Calculated properties

tetragonal Cu1 Ti1 V1 in P4/nmm, No. 129
functional: r2SCAN
bulk modulus: 127 GPa

Fm-3m Au(110) on I4/mmm Pr2O2Te(103)
functional: r2SCAN+rVV10
shortest distance across: 2.40 Å
interface dipole: 1.72 eV